PBEsol+DMFT predicts that hcp Pd [P6_3/mmc] has an electronic specific heat coefficient Cel/T of 7.777 mJ/(mol K²). Experimentally, Pd (Fm-3m) has a Sommerfeld coefficient of 9.9 mJ/(mol K²) (low-temperature heat capacity).
PBEsol+DMFT gives V(0 0 1) [Pm-3n] (4.1 Å thick) an electronic specific heat coefficient Cel/T of 6.676 mJ/(mol K²).
PBEsol+DMFT predicts that W2Ir3Co3 [Pm] has an electronic specific heat coefficient Cel/T of 26.800 mJ/(mol K²).
PBEsol+DMFT predicts that Ni3Ru [Pm-3m] has an electronic specific heat coefficient Cel/T of 26.000 mJ/(mol K²).
PBEsol+DMFT gives NiCr7 [Im-3m] an electronic specific heat coefficient Cel/T of 20.808 mJ/(mol K²).
PBEsol+DMFT gives a (010)-cut slab of NiSc2As (approximately 9 Å thick, indexed in the ordered unit cell, with Pt on the outermost Ni sites) an electronic specific heat coefficient Cel/T of 10.644 mJ/(mol K²).
PBEsol+DMFT predicts that Ag2AuNi [R3m] has an electronic specific heat coefficient Cel/T of 12.744 mJ/(mol K²).
PBEsol+DMFT predicts that AlNiMg2 [P6_3/mmc] (+0.75% uniaxial deformation along [1-100]) has an electronic specific heat coefficient Cel/T of 3.496 mJ/(mol K²).
PBEsol+DMFT predicts that MnP-type PdSi has an electronic specific heat coefficient Cel/T of 1.104 mJ/(mol K²).
PBEsol+DMFT gives Ag3RhMg4 [P4/mmm] an electronic specific heat coefficient Cel/T of 6.088 mJ/(mol K²).
PBEsol+DMFT predicts that ZnNi8 [I4/mmm] has an electronic specific heat coefficient Cel/T of 113.31 mJ/(mol K²).
PBEsol+DMFT gives AuNb [P4/mmm] an electronic specific heat coefficient Cel/T of 4.848 mJ/(mol K²).
PBEsol+DMFT gives MoTa4(0001) [R-3m] (4.7 Å thick) an electronic specific heat coefficient Cel/T of 17.900 mJ/(mol K²).
PBEsol+DMFT predicts that Ru5Ge [P2/m] (+2% uniaxial deformation along [010]) has an electronic specific heat coefficient Cel/T of 17.970 mJ/(mol K²).
PBEsol+DMFT predicts that ZnPt5Fe2 [I4/mmm] (in the Fe2Ni5Zn lattice) has an electronic specific heat coefficient Cel/T of 41.472 mJ/(mol K²).
PBEsol+DMFT gives Cu4Ti [I4/m] ((001)-plane biaxial strain: +1.5%) an electronic specific heat coefficient Cel/T of 7.025 mJ/(mol K²).
PBEsol+DMFT predicts that Al4Ir6VTa [I4/mmm] has an electronic specific heat coefficient Cel/T of 14.14 mJ/(mol K²).
PBEsol+DMFT predicts that anti-CdI2-type Ti2O (+1% uniaxial deformation along [0001]) has an electronic specific heat coefficient Cel/T of 3.036 mJ/(mol K²).
PBEsol+DMFT predicts that Hf2Rh6C [Fm-3m] has an electronic specific heat coefficient Cel/T of 17.217 mJ/(mol K²).
PBEsol+DMFT gives ZnCu2Ni2 [R-3m] an electronic specific heat coefficient Cel/T of 24.265 mJ/(mol K²).
PBEsol+DMFT gives AgNi3 [Pm-3m] an electronic specific heat coefficient Cel/T of 70.48 mJ/(mol K²).
PBEsol+DMFT gives FeIr2Nb [Cmcm] an electronic specific heat coefficient Cel/T of 13.680 mJ/(mol K²).
PBEsol+DMFT predicts that V3HfCN3 [Amm2] has an electronic specific heat coefficient Cel/T of 15.608 mJ/(mol K²).
PBEsol+DMFT predicts that InCuNi [F-43m] has an electronic specific heat coefficient Cel/T of 4.278 mJ/(mol K²).
PBEsol+DMFT gives Hf4Mn2Fe3Co3 [P-1] an electronic specific heat coefficient Cel/T of 76.02 mJ/(mol K²).
PBEsol+DMFT gives RuMgO4 [Pnc2] ((001)-plane biaxial strain: +0.8%) an electronic specific heat coefficient Cel/T of 10.452 mJ/(mol K²).
PBEsol+DMFT gives MoOBr2 [C2/m] (at a pressure of 4 GPa) an electronic specific heat coefficient Cel/T of 4.788 mJ/(mol K²).
PBEsol+DMFT predicts that Rh2B [Pnnm] has an electronic specific heat coefficient Cel/T of 6.702 mJ/(mol K²).
PBEsol+DMFT gives PtNi2Pb [I-4m2] (on the lattice of PtNi2Ga) an electronic specific heat coefficient Cel/T of 5.116 mJ/(mol K²).
PBEsol+DMFT predicts that AgRu7 [Fmm2] (in the Co7Ag lattice) has an electronic specific heat coefficient Cel/T of 17.200 mJ/(mol K²).
PBEsol+DMFT gives the (110) surface of TaPd2Cu [P4/mmm] (4.0 Å film) an electronic specific heat coefficient Cel/T of 7.824 mJ/(mol K²).
PBEsol+DMFT predicts that Fe4Hf5Ge [P4/mmm] has an electronic specific heat coefficient Cel/T of 14.33 mJ/(mol K²).